Co2PdPt4Cu (#99) was studied in r²SCAN, where its formation energy from the elements equals -0.13 eV/atom.